* chalcopyrite zinc silicon arsenide (I$\bar{4}$2d): r²SCAN shear modulus 49 GPa, Young's modulus 121 GPa
* ZrV$_2$O$_6$ (Cm): r2SCAN+U and HSE06 strongest infrared line 584 cm-1, strongest infrared line's intensity 2303 km/mol, total infrared intensity 13808 km/mol, highest polar longitudinal frequency 929 cm-1
* Cu$_3$PdNi$_4$ (R$\bar{3}$m): GGA-PBEsol magnetic moment 0.23 μB/atom
* SiGeSb (P-3m1): GGA-PBEsol (remark: doubtful: it relaxed to a cell whose proportions differ from the given one's by over 8%) density of states within about 0.2 eV of the Fermi level 0.231 states/eV per atom
* Ag$_3$AsSe$_4$ (Pmn2$_1$), non-spin-polarized: r2SCAN+rVV10 formation energy -0.08 eV/atom
* monoclinic MnO6PaPt (C2/c): r²SCAN rms displacement along one axis at 0 K (Mn) 0.039 Å, rms displacement along one axis at 0 K (Pt) 0.026 Å, rms displacement along one axis at 0 K (Pa) 0.028 Å, rms displacement along one axis at 0 K (O) 0.055 Å
* monoclinic Ag2ZnSnTeS3 (Cm, no. 8): r²SCAN lattice thermal conductivity along a at 300 K by the Boltzmann equation in r2SCAN 0.93 W/(m K), lattice thermal conductivity along b at 300 K by the Boltzmann equation in r2SCAN 1.12 W/(m K), lattice thermal conductivity along c at 300 K by the Boltzmann equation in r2SCAN 0.80 W/(m K), free path beyond which half of the heat is carried at 300 K by the Boltzmann equation in r2SCAN 7.9 nm, mean lattice thermal conductivity with one isotope of each element at 300 K by the Boltzmann equation in r2SCAN 0.92 W/(m K), share of the heat-carrying phonons' scattering that is by four-phonon collisions in r2SCAN at 300 K 28.7 %
* Sn$_2$TeSe$_6$ (C2/m), positive charge carriers (holes): HSE06 + spin-orbit coupling Seebeck coefficient at 900 K (doping 1e+18 per cm³) -9 μV/K, Seebeck coefficient at 900 K (doping 1e+19 per cm³) 332 μV/K, Seebeck coefficient at 900 K (doping 1e+20 per cm³) 257 μV/K, Seebeck coefficient at 900 K (doping 1e+21 per cm³) 83 μV/K